DFT results

## orthorhombic InGa₂As₃ [Cmc2₁, no. 36]
r2SCAN results
unit cell volume (Z = 4): 589.2 Å³

## cubic MgMnAu₂ [Fm-3m, no. 225]
r2SCAN results
unit cell volume: 270.9 Å³
number of atoms in the cell: 16

## GeSi5N8 [R-3m]
r2SCAN results
unit cell volume (hexagonal axes): 359.3 Å³
number of atoms in the cell: 42

## LuIr2 [Fd-3m]
optB86b-vdW results
unit cell volume: 416.6 Å³
number of atoms in the cell: 24

## InGaAs2 [Cm]
PBEsol results
unit cell volume (24 atoms): 606.6 Å³
volume per atom: 25.28 Å³

## orthorhombic NbMoPt₄ [Pmmm, no. 47]
HSE06 results
unit cell volume (Z = 1): 91.56 Å³

## orthorhombic CaIrO₃F [Pnn2, no. 34]
r2SCAN results
unit cell volume (72 atoms): 846.7 Å³

## Cu6Sn [C2/m]
r2SCAN results
unit cell volume (Z = 20): 1877 Å³
volume per atom: 13.41 Å³